First-principles data

Cr4SnS8 (F-43m), at 300 K
functional: r²SCAN
third-order anharmonic force in classically sampled thermal configurations as a percent of the harmonic force: 17
percent 4-phonon contribution to τ⁻¹ of heat-carrying phonons: 5
Wigner coherence term as a percentage of total κ<sub>L</sub>: 1

fergusonite LaNbO4 (C2/c), interstitial La, in the growth that favours it most
functional: r2SCAN with HSE06 band edges
defect formation energy with E<sub>F</sub> halfway between the VBM and CBM: 2.12 eV

FePd2Al3 (P-3m1), double counting: fixed, bands: pbesol, kelvin: 600
functional: PBEsol+DMFT at 600 K with a fixed double counting, paramagnetic
energy gap from paramagnetic DMFT: 0.0 eV
ratio of the DMFT effective mass to the band mass: 3.02
DMFT Sommerfeld coefficient per mole of formula units: 26.3 mJ/(mol K²)
largest long-time local moment (z component, paramagnetic DMFT): 1.25 μB
maximum root-mean-square z component of the instantaneous local moment in DMFT: 1.93 μB

HfZrON<sub>2</sub> (#73)
functional: r²SCAN
modulus of rigidity (G): 105 GPa
Young's modulus (Y): 273 GPa

C<sub>13</sub>H<sub>12</sub>BrCl<sub>2</sub>NO<sub>5</sub> (#2)
functional: r2SCAN+rVV10
electron band mass: 17.00 m_0

Ru<sub>5</sub>Ni<sub>2</sub>Al<sub>7</sub> (#123), substitutional Co on the Ru site (next to 8 Al, 2 Ni and 4 Ru), doped with 20% cobalt
functional: r²SCAN
N(E) within ~0.4 eV of E<sub>F</sub>: 0.523 states/eV per atom
DOS spin polarization near E<sub>F</sub>: 4.52 %
net μ<sub>spin</sub> per cell: 0.450 μB
largest local spin magnetic moment μ<sub>spin</sub>: 0.751 μB

C8H14O4 (P21/c)
functional: HSE06
computed minimum direct band gap: 5.01 eV
computed band gap in the presence of spin-orbit coupling: 4.97 eV

Sc<sub>2</sub>NiPtSb<sub>2</sub> (#6)
functional: r²SCAN
nearest-neighbour Ni–Sb distance: 2.61 angstrom
nearest-neighbour Sc–Ni distance: 2.63 angstrom
nearest-neighbour Sc–Pt distance: 2.70 angstrom
nearest-neighbour Pt–Sb distance: 2.71 angstrom

Y<sub>2</sub>NiZn (#38)
functional: SevenNet-l3i5 (machine-learned potential)
bulk modulus: 64 GPa

MnRuSe2 (P-4m2), at 300 K
functional: r2SCAN+rVV10
remark: metallic, and in good metals electrons carry most of the heat; the lattice part leaves out scattering by electrons, so may be too high
lattice component of thermal conductivity (κ<sub>l</sub>): 9.4 W/(m·K)
isotope-pure lattice thermal conductivity (LTC): 9.6 W/(m·K)
κ<sub>L</sub> at 100 nm grain size: 5.5 W/(m·K)
phonon thermal diffusivity: 5.0 mm²/s
constant-volume heat capacity: 1.90 MJ/(m³ K)
heat-capacity-weighted relative anharmonic linewidth (% of phonon frequency): 1.1

Rb2NbF6 (P-3m1)
functional: r²SCAN
linear pressure coefficient of E<sub>g</sub>: -8.4 meV/GPa
computed band gap volume deformation potential: 0.25 eV
computed a<sub>V</sub> (lowest direct gap): 0.10 eV
d ln μ/d ln V of the magnetic moment μ: 0.04
modulus of hydrostatic compression: 30.1 GPa

Sr<sub>2</sub>CaS<sub>3</sub> (#71)
functional: r2SCAN+rVV10
Sr RMS displacement per axis at 298 K: 0.088 angstrom
Ca RMS displacement per axis at 298 K: 0.095 angstrom
S RMS displacement per axis at 298 K: 0.091 angstrom